Simulation summary

PdNiSi2 in P21/m | PW91 | cell volume V (8 atoms): 110.1 Å³ | volume per atom: 13.76 Å³
tetragonal YFe5Sn in P4/nmm, #129 | r²SCAN | unit cell volume: 227.8 Å³ | number of atoms in the cell: 14
monoclinic Li6Sn8SbBr24 in C2/c, #15 | HSEsol | volume of the unit cell: 4945 Å³ | number of formula units Z: 4 | volume per atom: 31.70 Å³
Ni2Sn3 in R-3c | r²SCAN | conventional cell volume (hexagonal axes): 585.7 Å³ | number of formula units Z: 6